DFT results

- NaFe₃S₂O₁₄H₆ (C2, no. 5), V_Na⁰, Na-rich regime: r2SCAN+U E_f 5.20 eV
- HfBiSr₂O₆ (P2₁/c, no. 14): r2SCAN inverse volume compressibility 138 GPa
- YF3 (P-3c1), (10-10) surface, ending in F over YF, F and F, from the bulk band edges: r2SCAN VBM depth below vacuum 8.37 eV
- F-43m GaAs(110) on F-43m ZnSe(110): r2SCAN+rVV10 with HSE06 band edges Ev(GaAs) - Ev(ZnSe) 1.03 eV, Ec(GaAs) - Ec(ZnSe) -0.01 eV; vs observed: the interface of GaAs with ZnSe: valence band offset = 0.96 eV (in size, ZnSe deposited on GaAs at 300 C), conduction band offset = 150 meV (ZnSe's edge is the higher, film, MBE ZnSe on n-type GaAs; varies with growth conditions, tunable pump photoreflectance)
- Ga₂ZnMgBa (I4̄m2, no. 119), +1% [110] uniaxial strain: r2SCAN lowest Γ-point phonon frequency excluding acoustic modes (imaginary reported as negative) 85.52 1/cm
- AgSrGe₂ (P2₁/m, no. 11): r2SCAN reflectance dip wavelength 650 nm, reflectance R(λ_dip) 40 %
- RuVZr (Imma, no. 74): r2SCAN average QTAIM charge of Zr 1.40 e, average QTAIM charge of V 0.37 e, average QTAIM charge of Ru -1.77 e
- Bi₄O₇ (P1̄, no. 2): r2SCAN static εr 34.9
- Au₂CaBaSb₂ (P3̄m1, no. 164): HSE06 c44 24.69 GPa, Hill-averaged Poisson ratio 0.252, aggregate compressional wave velocity VP 3.416 km/s, polycrystalline shear wave velocity 1.967 km/s, θD from the mean sound velocity 213.7 K
- CaVP2O7 (P-1): r2SCAN+U bulk modulus 81 GPa
- MgSrP₃O₂N₅ (P2₁/c, no. 14), Hᵢ: HSE06 charge-state transition level (1+/1-) referenced to the VBM 3.16 eV, charge-state transition level (1+/1-) under the CBM 2.45 eV
- Al₅GaTi₄ (P4/m, no. 83): r2SCAN (remark: metallic, and in good metals electrons carry most of the heat) K/μ 1.38, P-wave velocity VP 7.51 km/s, shear sound velocity 4.55 km/s, mean acoustic wave velocity 5.03 km/s, θD 598 K, κph,min 1.5 W/(m·K)